Within r2SCAN with HSE06 band edges, a nitrogen interstitial (N_i) in hafnium(IV) silicate [I41/amd] is found to have an E_CBM - E(5+/4+) of 7.09 eV, an E_CBM - E(4+/3+) of 6.94 eV, an E(0/-) - E_VBM of 3.04 eV and an E_CBM - E(0/-) of 4.21 eV. Within DD-RSH-CAM, a vanadium substitutional on holmium in Ho2Si4CN6 [P21/c] (at (0.16, 0.09, 0.42) on a 4e lattice site) (remark: 4f levels left out) is found to have an E_CBM - E(+/0) of 4.68 eV, an E(0/-) - E_VBM of 2.65 eV and an E_CBM - E(0/-) of 2.36 eV. Within r2SCAN with HSE06 band edges, a nitrogen substitutional on oxygen (NO) in γ-dicalcium germanate (4c lattice site at (0.41, 0.25, 0.26) in reduced coordinates) is found to have an E_CBM - E(3+/2+) of 4.74 eV, an E(2+/0) - E_VBM of 1.31 eV, an E_CBM - E(2+/0) of 4.15 eV, an E(0/-) - E_VBM of 2.81 eV and an E_CBM - E(0/-) of 2.65 eV. N on O's site in La4Bi2O9 [P1] (site 1a at 0.82 0.83 0.17) was studied in r2SCAN with HSE06 band edges, where its E_CBM - E(3+/2+) equals 3.55 eV. Within r2SCAN with HSE06 band edges, Al on Ti's site in anatase TiO2 [I41/amd] is found to have an E_CBM - E(3+/2+) of 3.39 eV. Within r2SCAN with HSE06 band edges, silicon on the sulfur site (SiS) in tetragonal silicon(IV) sulfide [I-42d] (remark: further charges may be stable) is found to have an E_CBM - E(2+/+) of 3.22 eV, an E(+/0) - E_VBM of 1.55 eV, an E_CBM - E(+/0) of 2.66 eV, an E(0/-) - E_VBM of 2.60 eV and an E_CBM - E(0/-) of 1.61 eV. Within HSE06, Hf on Ga's site in zinc-blende GaAs [F-43m] is found to have an E_CBM - E(+/0) of 0.00 eV. An iron substitutional on aluminum (FeAl) in Ca3AlN3 [P21/c] was studied in r2SCAN with HSE06 band edges (remark: further charges may be stable), where its E_CBM - E(3+/2+) equals 3.16 eV, its E(2+/+) - E_VBM equals 0.82 eV, its E_CBM - E(2+/+) equals 2.82 eV, its E(+/0) - E_VBM equals 1.42 eV and its E_CBM - E(+/0) equals 2.22 eV. Interstitial Ti in TiGeO4 [Cmmm] was studied in r2SCAN with HSE06 band edges (remark: further charges may be stable), where its E_CBM - E(4+/3+) equals 0.24 eV. A copper interstitial (Cu_i) in anti-CdCl2-type dicesium oxide was studied in r2SCAN+rVV10 with HSE06 band edges, where its E_CBM - E(3+/2+) equals 2.26 eV, its E(2+/+) - E_VBM equals 1.12 eV, its E_CBM - E(2+/+) equals 1.15 eV, its E(+/0) - E_VBM equals 2.21 eV and its E_CBM - E(+/0) equals 0.05 eV. Cr on Ti's site in SrTiN2 [P4/nmm] was studied in r2SCAN with HSE06 band edges (remark: further charges may be stable), where its E_CBM - E(2+/+) equals 1.64 eV and its E(+/0) - E_VBM equals 1.67 eV. Ni on Ga's site in BaGa4O7 [Pmn21] (site 4b at 0.25 0.19 0.48) was studied in r2SCAN with HSE06 band edges, where its E_CBM - E(3+/+) equals 4.49 eV, its E(+/0) - E_VBM equals 0.95 eV, its E_CBM - E(+/0) equals 3.63 eV, its E(0/-) - E_VBM equals 2.72 eV and its E_CBM - E(0/-) equals 1.86 eV. Within HSE06, a neodymium substitutional on bismuth (NdBi) in BaBiSbO6 [P-31c] (remark: 4f levels left out) is found to have an E_CBM - E(-/2-) of 1.46 eV.